MgV2O6 (space group C2) | r²SCAN+U | volume of the conventional unit cell 402.7 Å³ | number of formula units Z 2
CuCd2InS4 (space group Cm) | r2SCAN meta-GGA | volume of the conventional unit cell 373.3 Å³ | number of formula units Z 2 | volume per atom 23.33 Å³
CsZnP (space group P-6m2) | r²SCAN0+SOC | volume of the conventional unit cell 84.66 Å³ | number of formula units Z 1
Ac2BrF5 (space group P-3) | r2SCAN meta-GGA | volume of the conventional unit cell (48 atoms) 903.8 Å³ | volume per atom 18.83 Å³
KSbS2 (space group C2/c) | GGA-PBE | volume of the conventional unit cell (Z = 4) 499.4 Å³ | volume per atom 31.21 Å³
ScCo5 (space group P6/mmm) | r2SCAN meta-GGA | volume of the conventional unit cell 77.64 Å³ | number of atoms in the cell 6
BaAl2TeBr6 (space group P1) | r²SCAN+rVV10 | volume of the conventional unit cell (Z = 1) 347.5 Å³
LaY2ZrN4 (space group P2/m) | r2SCAN meta-GGA | volume of the conventional unit cell (8 atoms) 118.2 Å³ | volume per atom 14.78 Å³
MgZnSiGeO6 (space group R3) | GGA-PBE | volume of the conventional unit cell (hexagonal axes) 290.3 Å³ | number of formula units Z 3
AuCu2Al3 (space group P4/mmm) | EAM (force field) | volume of the conventional unit cell (6 atoms) 94.15 Å³
KPt3In4 (space group P4/mmm) | r2SCAN meta-GGA | volume of the conventional unit cell (Z = 1) 183.5 Å³
Cd2InTaO6 (space group R3) | PET-OMat-S (machine-learned potential) | volume of the conventional unit cell (hexagonal axes, Z = 3) 391.3 Å³ | volume per atom 13.04 Å³
Li4PdAl3 (space group P-4m2) | r2SCAN meta-GGA | volume of the conventional unit cell 118.9 Å³ | number of atoms in the cell 8
fcc Al | GGA-PBEsol | volume of the conventional unit cell 64.55 Å³ | number of atoms in the cell 4
HfN (space group P63/mmc) | r2SCAN meta-GGA | volume of the conventional unit cell (Z = 2) 46.44 Å³
PdAu3Ga6 (space group P3m1) | PET-OMAD-S (machine-learned potential) | volume of the conventional unit cell (10 atoms) 180.8 Å³ | volume per atom 18.08 Å³